First-principles data

NaAg2YCl6 (space group R-3)
functional: r2SCAN+SOC
computed band-gap energy: 3.7 eV

tetragonal Y$_2$ZrGa$_2$ (space group P4/mbm)
functional: r2SCAN meta-GGA
computed band-gap energy: 0.0 eV